r2SCAN+rVV10 run on Tb5PbTe5 (C2/m) finished: unit cell volume (22 atoms) = 702.2 Å³, volume per atom = 31.92 Å³
SevenNet-l3i5 (machine-learned potential) run on CGeSi4 (Imm2) (remark: doubtful: it relaxed to a cell whose proportions differ from the given one's by over 8%) finished: unit cell volume (Z = 2) = 206.8 Å³
r2SCAN meta-GGA run on Fe2CdF6 (C2/c) finished: unit cell volume (Z = 4) = 414.0 Å³
DFT (PBE) run on Ag2As2S3Te2Se (Cm) finished: unit cell volume (20 atoms) = 578.6 Å³
HSE12 run on GaAl3N2As2 (Cmm2) finished: unit cell volume (16 atoms) = 251.9 Å³
PET-MAD-S 1.6 (machine-learned potential) run on calcium hexafluoroplumbate (Fm-3m) finished: unit cell volume (32 atoms) = 642.9 Å³
DFT (PBEsol) run on BaBeSi (Pnma) finished: unit cell volume (Z = 4) = 293.7 Å³
MACE-MPA-0 (machine-learned potential) run on PdMoNb6 (Cmmm) finished: unit cell volume = 279.4 Å³, number of atoms in the cell = 16
r2SCAN+D3(BJ)-ATM run on CuTiHf (P4/nmm) finished: unit cell volume = 99.82 Å³, number of atoms in the cell = 6
DFT-LDA run on ScB5N6 (P-62m) finished: unit cell volume = 109.6 Å³, number of atoms in the cell = 12
DFT (PBEsol) run on metallic rhodium (I4/mmm) finished: unit cell volume (2 atoms) = 27.66 Å³
r2SCAN+U run on NiCaO3 (Pnma) finished: unit cell volume (Z = 4) = 219.8 Å³